Compound & Space group & System & Method & Remark & Formation enthalpy [eV per atom] & measured \\
\hline
cubic CaLi$_{2}$Ga & Fm-3m, No. 225 & - & r2SCAN & - & -0.2 & - \\
Li2Al2Ta2O9 & P-3c1 & - & r2SCAN & - & -3.0 & - \\
trigonal Cd$_{2}$MnO$_{3}$ & P-3m1, No. 164 & - & r2SCAN & - & -1.5 & - \\
orthorhombic Mg$_{2}$Cd$_{3}$InCu$_{2}$ & C222, No. 21 & - & SevenNet-l3i5 (machine-learned potential) & doubtful: it relaxed to a cell whose proportions differ from the given one's by over 8% & 0.0 & - \\
tetragonal LaPt$_{3}$Ga$_{4}$ & P4/mmm, No. 123 & - & r2SCAN & - & -0.9 & - \\
LiNiAlBr6 & C2 & - & r2SCAN & - & -1.2 & - \\
LiTiRhSn & F-43m & - & LDA & - & -0.7 & - \\
orthorhombic La$_{2}$CuMnSe$_{5}$ & Cmc2$_{1}$, No. 36 & - & r2SCAN & - & -1.5 & - \\
monoclinic Pd$_{8}$AlSb$_{2}$ & C2/m, No. 12 & - & r2SCAN & - & -0.5 & - \\
MgRuSn2 & Cmcm & - & r2SCAN & - & -0.2 & - \\
c-In$_{2}$O$_{3}$ & - & without spin polarization & r2SCAN+rVV10 & - & -1.9 & In2O3 (Ia-3): formation enthalpy = -222.47 kcal/mol (298 K) \\
tetragonal Zn$_{2}$GeTe$_{4}$ & I-4, No. 82 & - & r2SCAN+rVV10 & - & -0.3 & - \\
double perovskite Cs$_{2}$NaBiCl$_{6}$ & - & - & MS2 & - & -1.7 & - \\
monoclinic Zn$_{8}$SnGe$_{3}$O$_{16}$ & Cm, No. 8 & - & r2SCAN & - & -1.7 & - \\
orthorhombic SrCaMg$_{4}$Si$_{2}$Sn$_{2}$ & Amm2, No. 38 & - & PBEsol & - & -0.4 & - \\
monoclinic C$_{11}$H$_{12}$N$_{2}$O$_{2}$ & P2$_{1}$, No. 4 & - & r2SCAN+rVV10 & - & -0.2 & - \\